Simulation summary

Within DFT-r2SCAN, Rb2Zn2O3 (rubidium zinc oxide) (C2/m) is found to have an energy above hull of 12 meV/atom, a cohesive energy of 3.35 eV/atom and a density of 5.06 g/cm³.

IrCrSbO6 (P42nm) was studied in r2SCAN+U, where its energy above hull equals 35 meV/atom, its density equals 7.90 g/cm³ and its formation energy with spin-orbit coupling equals -1.652 eV/atom.

Within r2SCAN+U, NaNi2AtO6 (R3) is found to have an energy above hull of 77 meV/atom, a density of 6.36 g/cm³ and a formation energy with spin-orbit coupling of -0.857 eV/atom.

Within DFT-r2SCAN, LiSb3O8 (P21/c) is found to have an energy above hull of 0.0 meV/atom, a cohesive energy of 4.32 eV/atom, a density of 6.11 g/cm³ and a formation energy with spin-orbit coupling of -1.646 eV/atom.

Within DFT-r2SCAN, Rb3Rh2IrSe6 (rubidium rhodium iridium selenide) (C2/m) is found to have an energy above hull of 0.0 meV/atom, a cohesive energy of 3.76 eV/atom, a density of 6.48 g/cm³ and a formation energy with spin-orbit coupling of -0.805 eV/atom.

ordered Cd0.5Zn0.5O (P21) was studied in DFT-r2SCAN, where its energy above hull equals 94 meV/atom, its cohesive energy equals 3.41 eV/atom and its density equals 6.96 g/cm³.

RbBiOsO6 (P312) was studied in DFT-r2SCAN, where its energy above hull equals 82 meV/atom, its cohesive energy equals 4.36 eV/atom, its density equals 5.84 g/cm³ and its formation energy with spin-orbit coupling equals -1.169 eV/atom.

CeCsTeCl2 (Cmcm) was studied in r2SCAN+rVV10, where its energy above hull equals 67 meV/atom, its cohesive energy equals 4.26 eV/atom, its density equals 4.11 g/cm³ and its formation energy with spin-orbit coupling equals -2.208 eV/atom.

C12H14CoN4O4S2 (P-1) was studied in r2SCAN+rVV10, where its energy above hull equals 311 meV/atom, its cohesive energy equals 4.70 eV/atom and its density equals 1.70 g/cm³.

RbHgInI2 (rubidium mercury indium iodide) (C2/m) was studied in r2SCAN+rVV10, where its energy above hull equals 67 meV/atom, its cohesive energy equals 2.25 eV/atom, its density equals 5.40 g/cm³ and its formation energy with spin-orbit coupling equals -0.805 eV/atom.

C11H10F3IN2O3S (P-1) was studied in r2SCAN+rVV10, where its energy above hull equals 313 meV/atom, its cohesive energy equals 4.71 eV/atom, its density equals 2.04 g/cm³ and its formation energy with spin-orbit coupling equals -0.405 eV/atom.

Within DFT-r2SCAN, Na2InCrS4 (P2/m) is found to have an energy above hull of 26 meV/atom, a cohesive energy of 3.64 eV/atom and a density of 3.63 g/cm³.

Y2Te3 (yttrium telluride) (Fddd) was studied in r2SCAN+rVV10, where its energy above hull equals 0.0 meV/atom, its cohesive energy equals 4.92 eV/atom, its density equals 5.38 g/cm³ and its formation energy with spin-orbit coupling equals -1.676 eV/atom.

Within r2SCAN+rVV10, Cs4PaU3S12 (cesium protactinium uranium sulfide) (Im-3m) is found to have an energy above hull of 0.0 meV/atom, a cohesive energy of 4.96 eV/atom, a density of 5.39 g/cm³ and a formation energy with spin-orbit coupling of -1.727 eV/atom.

KAgS2O8 (P-1) was studied in DFT-r2SCAN, where its energy above hull equals 23 meV/atom, its cohesive energy equals 4.01 eV/atom and its density equals 3.31 g/cm³.

CdV2P4O14 (P-1) was studied in r2SCAN+U, where its energy above hull equals 0.0 meV/atom and its density equals 3.73 g/cm³.